Computed values

Task: estimate the WC result for Ag3AsSe4 (space group P-43m).
Answer: volume of the unit cell (8 atoms) 203.2 Å³ and volume per atom 25.39 Å³

Task: estimate the PET-MAD-S 1.6 (machine-learned potential) result for SrCa3Zn2 (space group P4mm).
Answer: volume of the conventional unit cell (6 atoms) 191.9 Å³

Task: estimate the r²SCAN result for YLuAl6O12 (space group P1).
Answer: unit-cell volume (Z = 1) 218.2 Å³ and volume per atom 10.91 Å³

Task: estimate the GGA-PBEsol result for YSc2Al3N6 (space group C2/m).
Answer: unit cell volume (24 atoms) 250.9 Å³

Task: estimate the GGA-PBEsol result for NiCr5Te8 (space group P2/m).
Answer: conventional cell volume 308.2 Å³, number of formula units Z 1 and volume per atom 22.01 Å³

Task: estimate the EAM (force field) result for CuAlW5Ti (space group Pmm2).
Answer: cell volume 131.3 Å³ and number of formula units Z 1

Q: What does GGA-PBEsol give for SnGeSi2O8 (space group Pm)?
A: The unit-cell volume is 111.4 Å³ and the number of formula units Z is 1.

Task: estimate the LDA result for Ga2InScO6 (space group P-3m1).
Answer: unit-cell volume (10 atoms) 110.6 Å³

Q: What does r²SCAN give for FeIn2Si (space group P4/nmm)?
A: The unit cell volume is 587.5 Å³ and the number of atoms in the cell is 32.

Task: estimate the GGA-PBEsol result for CoNi3Mn (space group I4mm) (remark: doubtful: the cells may be in different spin or electronic states, so their differences needn't come from the stated change).
Answer: volume of the conventional unit cell 109.6 Å³ and number of atoms in the cell 10

Q: What does r²SCAN give for MoZn4N4 (space group R-3m)?
A: The volume of the unit cell (hexagonal axes, 27 atoms) is 311.6 Å³.

Task: estimate the HSE result for CdAg2GeS2Se2 (space group Fmm2).
Answer: volume of the unit cell 796.3 Å³, number of formula units Z 4 and volume per atom 24.88 Å³

Q: What does PET-OMat-S (machine-learned potential) give for SnHfSrBaO6 (space group F-43m)?
A: The cell volume is 575.3 Å³ and the number of atoms in the cell is 40.

Task: estimate the GGA-PBEsol result for alpha-MoSi2 (space group I4/mmm).
Answer: conventional cell volume (6 atoms) 79.60 Å³

Task: estimate the optB86b-vdW result for Rh3Ru (space group Cmmm).
Answer: volume of the conventional unit cell (8 atoms) 109.7 Å³

Task: estimate the r2SCAN+rVV10 result for Cs2PtTe4Se12 (space group P-4b2).
Answer: cell volume (Z = 2) 1203 Å³ and volume per atom 31.67 Å³

Q: What does r²SCAN give for MoDyO4F (space group P21/c)?
A: The volume of the conventional unit cell (Z = 4) is 389.5 Å³ and the volume per atom is 13.91 Å³.

Task: estimate the r2SCAN+U result for Ca3Fe4V6O24 (space group P-1).
Answer: cell volume (37 atoms) 495.4 Å³

Task: estimate the GGA-PBE result for Cu3PSb (space group Pmm2).
Answer: unit cell volume 88.25 Å³ and number of atoms in the cell 5

Task: estimate the r²SCAN result for CdMgSi2Sb4 (space group I-4).
Answer: unit cell volume (16 atoms) 484.2 Å³

Task: estimate the HSE result for Bi12GeO20 (space group I23).
Answer: cell volume V (Z = 2) 1066 Å³

Q: What does HSE06+D3 give for Lu5SbTeO12 (space group P1)?
A: The unit cell volume (19 atoms) is 248.0 Å³.

Q: What does GGA-PBEsol give for ZrNaRbF6 (space group P312)?
A: The cell volume is 172.4 Å³ and the number of formula units Z is 1.

Task: estimate the r2SCAN+D3(BJ) result for TiCdRb2O4 (space group I-4).
Answer: cell volume V 291.5 Å³, number of formula units Z 2 and volume per atom 18.22 Å³